DFT results

When Ti2Fe3As2 [R3m] is calculated with DFT-PBEsol, the cell volume (hexagonal axes) is 266.6 Å³ and the number of atoms in the cell is 21.
We ran PBE+U on orthorhombic CrNa2O4 and found that its cell volume (28 atoms) is 402.1 Å³.
We ran r2SCAN+U on TcTi2Sr3O9 [C2/c] and found that its cell volume (60 atoms) is 726.0 Å³.
We ran MACE-MPA-0 (machine-learned potential) on GaCu4Pt [P-3m1] and found that its cell volume is 78.89 Å³ and its number of atoms in the cell is 6.
We ran hybrid DFT (HSE06) on CsCl-type NpSe and found that its cell volume (Z = 1) is 45.71 Å³ and its volume per atom is 22.86 Å³.
We ran hybrid DFT (HSE06) on Ir3Ti5 [Im-3m] and found that its cell volume (16 atoms) is 237.0 Å³.
When Eu2Ni5Zn5 [Pmmm] is calculated with PBE+U, the cell volume (12 atoms) is 193.4 Å³.
We ran vdW-DF-cx on Zn4V3 [P6/mmm] and found that its cell volume is 98.21 Å³ and its number of formula units Z is 1.
We ran DFT (r2SCAN) on AuZnGa4 [P222] and found that its cell volume (Z = 2) is 209.4 Å³.
When Cd2SbAsBr2 [Pm] is calculated with HSE06+D3(BJ), the cell volume (Z = 1) is 171.3 Å³.
When Ag4Sn [I4/m] is calculated with DFT-PBEsol, the cell volume is 178.1 Å³ and the number of atoms in the cell is 10.
We ran DFT-PBEsol on AlGa4InAs6 [P3] and found that its cell volume is 283.0 Å³ and its number of atoms in the cell is 12.
When SrPdP2O8 [P-3] is calculated with DFT (r2SCAN), the cell volume (12 atoms) is 144.7 Å³.
When HfBaAs2 [P6_3/mmc] is calculated with vdW-DF2, the cell volume (8 atoms) is 230.2 Å³.
We ran PW91 on Sn2AuPd3 [P-3m1] and found that its cell volume is 108.6 Å³ and its number of atoms in the cell is 6.
When ordered HgGeP0.5As1.5 [C2] is calculated with SG4, the cell volume (32 atoms) is 775.7 Å³ and the volume per atom is 24.24 Å³.
When LuScAg2Si2 [P-6m2] is calculated with DFT (r2SCAN), the cell volume is 111.6 Å³ and the number of formula units Z is 1.
We ran DFT (r2SCAN) on Ca4LiB3N6 [Im-3m] and found that its cell volume is 354.8 Å³, its number of atoms in the cell is 28 and its volume per atom is 12.67 Å³.
When Sn2LiAs2 [R-3m] is calculated with revPBE+D3, the cell volume (hexagonal axes) is 327.8 Å³ and the number of formula units Z is 3.
When epsilon1-Cu3Ge is calculated with vdW-DF-cx, the cell volume (8 atoms) is 100.0 Å³.
When ordered Ba0.125Sr0.5Ca0.375 [P4/nmm] is calculated with DFT (r2SCAN), the cell volume (16 atoms) is 835.5 Å³.
When V2ZnCdO7 [C2] is calculated with DFT-PBEsol, the cell volume (Z = 2) is 284.6 Å³ and the volume per atom is 12.93 Å³.
We ran DFT (r2SCAN) on zinc-blende InAs [F-43m] and found that its cell volume (Z = 4) is 228.0 Å³.
When SrYAu2Zn2 [P-3m1] is calculated with DFT (r2SCAN), the cell volume (6 atoms) is 137.3 Å³.